Calculations on α-NaFeO2-type SrHfN<sub>2</sub> (R-3m) with HSEsol yield a net moment per formula unit of 0.00 μB.
With r2SCAN, we obtain for monoclinic RuCo<sub>2</sub>Ni<sub>2</sub>Al<sub>5</sub> (Cm) (remark: another spin order may be lower) a net moment per formula unit of 2.0 μB.
Calculations on orthorhombic BaCo<sub>2</sub>O<sub>3</sub> (Cmmm) with PBEsol (remark: another spin order may be lower) yield a net moment per formula unit of 2.65 μB.
With r2SCAN, we obtain for orthorhombic KEuPO<sub>4</sub> (Pnma) a net moment per formula unit of 7.0 μB.
With r2SCAN, we obtain for hexagonal BaLaMg<sub>4</sub>Cu<sub>18</sub> (P-6m2) a net moment per formula unit of 0.00 μB.
With r2SCAN+U, we obtain for MnFe2O4 (Cmcm) a net moment per formula unit of 0.00 μB.
With r2SCAN, we obtain for Sr2AuSb (Fm-3m) a net moment per formula unit of 0.00 μB.
Calculations on orthorhombic Nb<sub>3</sub>V<sub>2</sub>Ge (Cmmm) with r2SCAN yield a net moment per formula unit of 0.00 μB.
With r2SCAN+D3, we obtain for monoclinic hafnium triselenide (HfSe<sub>3</sub>) (P2<sub>1</sub>/m) a net moment per formula unit of 0.00 μB.
Calculations on Mg2CoIrP2 (Ibam) with r2SCAN yield a net moment per formula unit of 0.00 μB.
With r2SCAN, we obtain for Ti5Pt2Cu3In3Sn2 (Cm) a net moment per formula unit of 0.00 μB.
With LDA, we obtain for orthorhombic NiB<sub>2</sub> (Pmmn) a net moment per formula unit of 0.00 μB.
Calculations on monoclinic Ba<sub>2</sub>Cu<sub>2</sub>O<sub>3</sub> (C2/m) with r2SCAN yield a net moment per formula unit of 0.00 μB.
With LDA, we obtain for MnZn3 (P4/mmm) a net moment per formula unit of 0.00 μB.
With r2SCAN+rVV10, we obtain for Cs2GeTe2S (P-1) a net moment per formula unit of 0.00 μB.
Calculations on orthorhombic MnCoSi (Pnma) with MS1 yield a net moment per formula unit of 3.78 μB.
Calculations on Li2Cu2TeO6 (C2/m) with r2SCAN yield a net moment per formula unit of 0.00 μB.
With r2SCAN, we obtain for rhombohedral La<sub>4</sub>BiSe<sub>3</sub> (R-3m) a net moment per formula unit of 0.00 μB.
Calculations on Y2GeTe (R-3m) with PBE yield a net moment per formula unit of 0.00 μB.
Calculations on orthorhombic PrLuO<sub>3</sub> (Pnma) with r2SCAN (remark: 4f moments left out) yield a net moment per formula unit of 0.00 μB.
Calculations on K3Li2Ti2F11 (C2/m) with r2SCAN+U yield a net moment per formula unit of 0.00 μB.
With GAM, we obtain for rhombohedral MgVF<sub>6</sub> (R-3) (remark: another spin order may be lower) a net moment per formula unit of 1.00 μB.
With r2SCAN, we obtain for orthorhombic V<sub>3</sub>Mo<sub>2</sub>O<sub>12</sub> (Pbcn) a net moment per formula unit of 3.00 μB.
With r2SCAN, we obtain for Cu2MgGeTe4 (I-4) a net moment per formula unit of 0.00 μB.